DFT results

r²SCAN gives Sc3MgAg (space group Cmcm) a log moment slope with log volume of -0.05 and a hydrostatic bulk modulus of 63.1 GPa.

r²SCAN gives AuCr₂Se₄ (space group Fd3̄m, no. 227) a log moment slope with log volume of 0.63 and a hydrostatic bulk modulus of 79.7 GPa.

r²SCAN gives Ag2AlCr2S6 (space group C2/m) a log moment slope with log volume of 0.52 and a hydrostatic bulk modulus of 62.7 GPa.

r²SCAN gives ZrTi₂Nb₆ (space group C2/m, no. 12) a log moment slope with log volume of 12.1.

r²SCAN predicts that Mn₅Ge (space group Cmmm, no. 65) has a log moment slope with log volume of 0.93 and a hydrostatic bulk modulus of 71.6 GPa.

r²SCAN predicts that Y₃NbFe₈ (space group R3m, no. 160) has a log moment slope with log volume of 0.96 and a hydrostatic bulk modulus of 112 GPa.

r²SCAN predicts that SrAg₂BiF₈ (space group P1̄, no. 2) has a log moment slope with log volume of 0.39 and a hydrostatic bulk modulus of 58.3 GPa.

r²SCAN predicts that La3Ga3Ge (space group Imm2) has a log moment slope with log volume of 1.22 and a hydrostatic bulk modulus of 59.6 GPa.

r2SCAN+U gives Sr₄Ti₄O₁₁ (space group Pmm2, no. 25) a log moment slope with log volume of 0.96 and a hydrostatic bulk modulus of 158 GPa.

r²SCAN predicts that Co₈N (space group Fm3̄m, no. 225) has a log moment slope with log volume of 0.57 and a hydrostatic bulk modulus of 226 GPa.

r²SCAN gives Ti₆Mn₅Co (space group Immm, no. 71) a log moment slope with log volume of 5.89 and a hydrostatic bulk modulus of 95.8 GPa.

r²SCAN gives Ti₇Nb₃Ga₃Sb₃ (space group P6̄2m, no. 189) a log moment slope with log volume of 3.19 and a hydrostatic bulk modulus of 135 GPa.

r2SCAN+U gives Cu₂Fe₃PdO₈ (space group R3̄m, no. 166) a log moment slope with log volume of 0.15 and a hydrostatic bulk modulus of 172 GPa.

r²SCAN predicts that BiScIrO₆ (space group P3̄1c, no. 163) has a log moment slope with log volume of 1.06 and a hydrostatic bulk modulus of 119 GPa.

r²SCAN predicts that Sc₁₂C₅S (space group C2/m, no. 12) has a log moment slope with log volume of 0.69 and a hydrostatic bulk modulus of 81.7 GPa.

r²SCAN gives MgFeRh4Ga2 (space group P4/mmm) a log moment slope with log volume of 0.31 and a hydrostatic bulk modulus of 195 GPa.